Calculated properties

Ba<sub>3</sub>H<sub>11</sub>Li<sub>4</sub>Rb<sub>2</sub> (space group #139); GGA-PBE; conventional cell volume (40 atoms) 674.8 Å³
CsIr5S8 (space group C2/m); r2SCAN meta-GGA; conventional cell volume 543.8 Å³; number of formula units Z 2
AgF<sub>3</sub>Rb (space group #221); r2SCAN meta-GGA; conventional cell volume 82.35 Å³; number of atoms in the cell 5
Ag<sub>2</sub>BaMg<sub>10</sub> (space group #69); r2SCAN meta-GGA; conventional cell volume (Z = 4) 1238 Å³; volume per atom 23.81 Å³